Simulation summary

Formula	Space group	Theory	Result
cubic MoO2	Pa-3	r2SCAN	volume of the unit cell (12 atoms) 125.4 Å³; volume per atom 10.45 Å³
orthorhombic HfGe2	Cmcm	OFR2	volume of the unit cell 209.9 Å³; number of formula units Z 4
cubic PdCuAl2	Fm-3m	EAM (force field)	volume of the unit cell (16 atoms) 242.4 Å³; volume per atom 15.15 Å³
GaAl2As3	Cc	r2SCAN	volume of the unit cell (Z = 4) 548.4 Å³; volume per atom 22.85 Å³
cubic AgCu4In	F-43m	PBEsol	volume of the unit cell (24 atoms) 332.3 Å³
tetragonal ZnBe3Te4	I-42m	r2SCAN	volume of the unit cell 384.5 Å³; number of formula units Z 2
tetragonal Sc3MgIn2	P4/mmm	PBEsol	volume of the unit cell 130.6 Å³; number of atoms in the cell 6
rhombohedral Pd3Pt2Ni3	R3m	EAM (force field)	volume of the unit cell (hexagonal axes, 24 atoms) 321.4 Å³
orthorhombic RuNiCu	Imm2	optB88-vdW	volume of the unit cell 74.68 Å³; number of formula units Z 2
HfO2	P42/nmc	PBEsol	volume of the unit cell 65.37 Å³; number of atoms in the cell 6
tetragonal CuGaBr4	I-4	B1WC	volume of the unit cell (12 atoms) 350.6 Å³; volume per atom 29.22 Å³
tetragonal Y4ScMg5	P4/mmm	r2SCAN	volume of the unit cell 268.7 Å³; number of atoms in the cell 10